DFT results

tetragonal CaCuZnGe2 [I-4m2, tetragonal] / DFT-r2SCAN / density of states at the Fermi level: 0.19 per eV per atom
Co7Pd [P-6m2] / DFT-r2SCAN / density of states at the Fermi level: 0.84 per eV per atom
tetragonal CaAu4Zn2 [I4/mmm, tetragonal] / DFT-r2SCAN / density of states at the Fermi level: 0.29 per eV per atom
orthorhombic Cr2MnGa [Imm2, orthorhombic] / DFT-r2SCAN / density of states at the Fermi level: 0.48 per eV per atom
monoclinic Y5ZrP6 [C2/m, monoclinic] / DFT-r2SCAN / density of states at the Fermi level: 0.17 per eV per atom
NiPtGa4 [P4/mmm] / DFT-r2SCAN / density of states at the Fermi level: 0.37 per eV per atom
orthorhombic ScHf2P3 [Pnma, orthorhombic] / DFT-r2SCAN / density of states at the Fermi level: 0.36 per eV per atom
rhombohedral Sr2Au9Bi [R-3m, rhombohedral] / DFT-r2SCAN / density of states at the Fermi level: 0.22 per eV per atom
BaMg2Au4Zn [R-3m] / DFT-r2SCAN / density of states at the Fermi level: 0.40 per eV per atom
tetragonal HfNb3Mn4 [P4/mmm, tetragonal] / DFT-r2SCAN / density of states at the Fermi level: 0.50 per eV per atom
rhombohedral FrYbS2 [R-3m, rhombohedral] / r2SCAN+rVV10 / density of states at the Fermi level: 0.37 per eV per atom
rhombohedral YScTeS [R3m, rhombohedral] / DFT-r2SCAN / density of states at the Fermi level: 0.12 per eV per atom
tetragonal SrCaIr2Si2 [P4mm, tetragonal] / DFT-r2SCAN / density of states at the Fermi level: 0.49 per eV per atom
rhombohedral Ta2GaC [R-3m, rhombohedral] / DFT-r2SCAN / density of states at the Fermi level: 0.45 per eV per atom
MoRh6In [P4/mmm] / DFT-r2SCAN / density of states at the Fermi level: 0.67 per eV per atom
monoclinic Ag3Au7Sn2 [P2/m, monoclinic] / DFT-r2SCAN / density of states at the Fermi level: 0.34 per eV per atom
hexagonal TiRhAl [P6_3/mmc, hexagonal] / DFT-r2SCAN / density of states at the Fermi level: 0.42 per eV per atom
CoAuSb2 [P-3m1] / DFT-r2SCAN / density of states at the Fermi level: 0.51 per eV per atom
orthorhombic Ni3RuGe2 [Pmc2_1, orthorhombic] / DFT-r2SCAN / density of states at the Fermi level: 0.39 per eV per atom
monoclinic Pd2ZrSe3 [P2_1/m, monoclinic] / r2SCAN+rVV10 / density of states at the Fermi level: 0.63 per eV per atom
orthorhombic YB [Pnma, orthorhombic] / DFT-r2SCAN / density of states at the Fermi level: 0.24 per eV per atom
trigonal LiYCu2As2 [P-3m1, trigonal] / DFT-r2SCAN / density of states at the Fermi level: 0.050 per eV per atom
tetragonal Sr2Cu4AsP3 [P-4m2, tetragonal] / DFT-r2SCAN / density of states at the Fermi level: 0.33 per eV per atom
Sr2MgPt4Ga3 [P-4m2] / DFT-r2SCAN / density of states at the Fermi level: 0.44 per eV per atom